Simulation summary

RbTl2TaO4 [Cm] was studied in DFT-LDA, where its orientationally averaged effective hole mass (harmonic average) equals 1.511 m0.

Within hybrid DFT (HSE06), the SrP7 (10-1) surface [P21/c] (Sr-terminated, with P beneath, from the bulk band edges) is found to have a valence band maximum below the vacuum level of 4.39 eV.

F-43m AlAs(110) on P3121 GeO2(10-10) was studied in r2SCAN+rVV10 with HSE06 band edges, where its valence-band edge of AlAs above that of GeO2 equals 2.96 eV and its conduction-band edge of AlAs above that of GeO2 equals -0.49 eV.

Rb4Mg3H10 [Cmce] was studied in hybrid DFT (HSE06), where its electronic dielectric constant equals 2.97, its refractive index (RI) equals 1.72, its n_max − n_min equals 0.017, its sub-bandgap reflectance equals 0.070 and its optical polarizability equals 26.8 Å³ per formula unit.

MoWPt4Co2 [Amm2] (superlattice with 1/1 periodicity) was studied in SOGGA11, where its calculated energy gap equals 0.00 eV.

Ta2P3 [P-6m2] was studied in hybrid DFT (HSE06), where its elastic modulus C33 equals 444.8 GPa, its elastic modulus C44 equals 108.6 GPa, its VRH Poisson's ratio equals 0.264, its vL (polycrystal) equals 5.554 km/s, its polycrystalline transverse sound velocity equals 3.145 km/s and its Debye temperature derived from elastic moduli equals 407.6 K.

La11Ru12C18 [I-43m] was studied in DFT (r2SCAN), where its shear modulus G equals 62.8 GPa, its elastic modulus (E) equals 165 GPa, its Poisson ratio (ν) equals 0.31, its theoretical density equals 7.43 g/cc, its inverse volume compressibility equals 147 GPa and its universal anisotropy index A^U equals 0.01.

C11H16N2O6Zn [P1] was studied in r2SCAN+rVV10, where its C 2p orbital occupancy per atom equals 2.7, its VBM-referenced center of mass of the occupied C 2p partial DOS equals -4.67 eV, its O 2p orbital occupancy per atom equals 4.9 and its VBM-referenced center of mass of the occupied O 2p partial DOS equals -3.19 eV.

Mn3Pt [P63/mmc] was studied in DFT (r2SCAN), where its real part of the dielectric constant at a wavelength of 633 nm equals 4.2 and its imaginary permittivity ε″ at 633 nm equals 23.

Ca2Au2ZnIn3 [Cm] was studied in DFT (r2SCAN), where its real part of the dielectric constant at a wavelength of 633 nm equals -2.9 and its imaginary permittivity ε″ at 633 nm equals 20.

RhCo2Ir2Al5 [P4/mmm] was studied in DFT (r2SCAN), where its polycrystalline transverse sound velocity equals 3.665 km/s and its Debye temperature derived from elastic moduli equals 520.8 K.

Within HSE06+SOC, conduction-band electrons in spinel Y2ZnS4 is found to have a Seebeck coefficient at 300 K and a carrier concentration of 1e+18 cm⁻³ of -327 μV/K, a Seebeck coefficient at 300 K and a carrier concentration of 1e+19 cm⁻³ of -147 μV/K and a Seebeck coefficient at 300 K and a carrier concentration of 1e+20 cm⁻³ of -41 μV/K.

Hf2Si on 6H-SiC(000-1) was studied in r2SCAN with HSE06 band edges (remark: this method failed its lab check), where its n-type barrier height equals 0.81 eV and its p-type barrier height equals 2.10 eV.

Within DFT (r2SCAN), the (210) surface of Sr3SnSeS3 [Pm-3m] is found to have a surface energy per unit area of 0.54 J/m2.

Within r2SCAN+rVV10, C9H9N3O2S2 [P-1] is found to have a hull distance of 266 meV per atom, a cohesive energy of the solid of 4.79 eV/atom and a theoretical density of 1.67 g/cc.

Hf5ZrFe6 [Cmmm] was studied in DFT (r2SCAN), where its plasma frequency ωp equals 3.75 eV, its Fermi velocity vF (rms) equals 5.11 ×10⁵ m/s, its bulk resistivity × electron mean free path equals 18.5 ×10⁻¹⁶ Ω m², its minimum plasma frequency equals 3.11 eV, its highest plasma frequency ωp in any direction equals 4.07 eV and its resistivity–mean free path product along the best axis equals 15.4 ×10⁻¹⁶ Ω m².

L10 NbIr was studied in r2SCAN+D4, where its G_iso equals 113 GPa, its isotropic Young's modulus equals 298 GPa, its Poisson's ratio of a randomly oriented polycrystal equals 0.323, its elastic modulus C11 equals 462 GPa, its elastic modulus C12 equals 155 GPa and its elastic modulus C13 equals 206 GPa. As measured, it has a Young's modulus of 268 GPa (L1_0).

Na2Te [Fm-3m] was studied in optB88-vdW, where its a equals 7.277 Å. In experiments on it, a = 7.329 Å (antifluorite).

Within DFT (r2SCAN), LaAg6Al6 [Immm] is found to have an elastic modulus c44 of 33.4 GPa, an elastic modulus c55 of 40.2 GPa and an elastic modulus c66 of 40.7 GPa.

Within r2SCAN+rVV10, P63/mmc LaSeF(10-10) on P4/nmm CaHCl(001) is found to have a W_sep of 0.444 J/m2, a shortest distance across the interface of 2.19 Å and an interface dipole potential of -0.726 eV.

RuNi4Al5 [P4/mmm] was studied in DFT (PBEsol), where its DOS near EF (about ±0.4 eV) equals 0.449 states/eV per atom.

Within r2SCAN+U, cubic CsMnF3 [Pm-3m] is found to have an average Bader volume per Cs atom of 29.1 Å^3, an average Bader volume per Mn atom of 10.2 Å^3 and an average Bader volume per F atom of 14.0 Å^3.

Within PET-MAD-S 1.6 (machine-learned potential), CsCaAt3 [P63/mmc] (remark: without LO-TO splitting) is found to have a highest phonon wavenumber at q = 0 (without LO–TO splitting) of 221 cm⁻¹.

BaBiNbO6 [P-31c] was studied in r2SCAN+SOC, where its spin-splitting energy ΔE (VB) equals 0.00 meV, its spin-splitting parameter α of the valence band equals 0.00 eV Å, its spin splitting of the conduction band equals 0.00 meV and its conduction-band spin-splitting constant α equals 0.00 eV Å.

Within r2SCAN+rVV10, CuCd2AlTe4 [I-42m] is found to have a relative area of the {001} form in the equilibrium morphology of 3.1 %.

Ac2PdHg [Amm2] was studied in DFT (r2SCAN), where its volume equals 31.2 A^3/atom.

TiAu8Zn2 [C2/m] was studied in DFT (r2SCAN), where its Ti 3d orbital occupancy per atom equals 2.9, its mean energy of the filled titanium 3d states measured from the Fermi level equals -2.27 eV, its Au 5d orbital occupancy per atom equals 9.7, its mean energy of the filled gold 5d states measured from the Fermi level equals -4.97 eV, its Zn 3d orbital occupancy per atom equals 10 and its mean energy of the filled zinc 3d states measured from the Fermi level equals -7.85 eV.

Bi8S9 [R-3m] was studied in r2SCAN+rVV10, where its volume equals 27.2 A^3/atom.

Within DFT (r2SCAN), SrCu5Zn7 [Imm2] is found to have a heat of formation of -0.12 eV/atom.

Sb2CrO2Se3 [I4/mmm] was studied in hybrid DFT (HSE06), where its DOS near EF (about ±0.2 eV) equals 0.392 states/eV per atom, its spin polarisation near the Fermi level equals 13.80 % and its highest spin magnetic moment among all atomic sites equals 3.162 Bohr magnetons.

YZr5 [P-62m] was studied in DFT (r2SCAN), where its unscreened intraband plasma energy equals 3.01 eV, its lowest bare plasma energy over all polarisations equals 2.59 eV, its lowest plasmon energy equals 9.31 eV, its Q_LSP (−ε′/ε″) at 633 nm equals 0.05, its total solar absorptance of an opaque surface equals 38 % and its T_vis of a 10 nm film equals 16 %.

Within DFT (r2SCAN), Bi2GeO5 [Cmc21] is found to have a B0 of 67 GPa.